Simulation summary

Compound  Space group  Case  Method  Computed energy band gap [eV]
Au2ZnGeS4  Pmn21, No. 31  -  DFT-HSE06  2.0
Al4Te3SeAt4  P1, No. 1  at 1 GPa  DFT (LDA)  0.9